Computed values

Calculations on Mg2Sn2AsP3 in C2 with HSE06 with spin-orbit coupling where it matters, averaged at 300 K, over all directions yield a mean hole mass in HSE06 of 0.57 mₑ.
Calculations on In2AgAsTe2 in I-4m2 with HSE06 with spin-orbit coupling where it matters, averaged at 300 K, over all directions yield a mean hole mass in HSE06 of 0.36 mₑ.
Calculations on chalcopyrite CuAlS2 in I-42d with HSE06 with spin-orbit coupling where it matters, averaged at 300 K, over all directions yield a mean hole mass in HSE06 of 1.27 mₑ. In the lab, it shows a hole mass of 1.1 m_e (single crystal, heavy holes, topmost valence band V1, from exciton translation mass 1.0-1.3, exciton reflectivity analysis).